First-principles data

GGA-PBEsol gives V3Si (P4_2/n) a cell volume (32 atoms) of 419.5 Å³.
r2SCAN+SOC gives CdHfN2 (R-3m) a cell volume (hexagonal axes) of 151.9 Å³ and a number of formula units Z of 3.